DFT results

compound, symmetry, theory, result
Ni3Mo2O8(SeO3), #2, r2SCAN+U, nearest neighbours (Se–O) 1.66 Å; nearest neighbours (Mo–O) 1.72 Å; nearest neighbours (Ni–O) 1.98 Å
Pd5Ag, #65, DFT-r2SCAN, nearest neighbours (Pd–Pd) 2.76 Å; nearest neighbours (Pd–Ag) 2.78 Å
BaSrAs2, #189, r2SCAN+rVV10, nearest neighbours (As–As) 2.45 Å; nearest neighbours (Ba–As) 3.24 Å; nearest neighbours (Sr–As) 3.25 Å
Sc2SnGe, #11, DFT-r2SCAN, nearest neighbours (Sc–Ge) 2.79 Å; nearest neighbours (Sn–Ge) 2.81 Å
Mo2Rh, #139, DFT-r2SCAN, nearest neighbours (Mo–Mo) 2.70 Å; nearest neighbours (Rh–Rh) 2.70 Å
Rb2HfO3, #63, DFT-r2SCAN, nearest neighbours (Hf–O) 1.90 Å; nearest neighbours (Rb–O) 2.82 Å
Tl6SeI2Br2, C2/m, r2SCAN+rVV10, nearest neighbours (Tl–Se) 2.97 Å; nearest neighbours (Tl–Br) 3.16 Å; nearest neighbours (Tl–I) 3.32 Å
U2SeS3, #166, r2SCAN+rVV10, nearest neighbours (U–S) 2.69 Å; nearest neighbours (U–Se) 2.85 Å
CaCoNiB2, #119, DFT-r2SCAN, nearest neighbours (Co–B) 1.97 Å; nearest neighbours (Ni–B) 1.97 Å; nearest neighbours (Ca–B) 2.94 Å
V3GaC, #63, DFT-r2SCAN, nearest neighbours (V–C) 2.00 Å; nearest neighbours (V–Ga) 2.57 Å
Sr2Pd4CuAs3, #115, DFT-r2SCAN, nearest neighbours (Pd–As) 2.49 Å; nearest neighbours (Pd–Cu) 2.50 Å; nearest neighbours (Sr–Cu) 3.31 Å
Rb2ScF5, C2/m, DFT-r2SCAN, nearest neighbours (Sc–F) 1.97 Å; nearest neighbours (Rb–F) 2.79 Å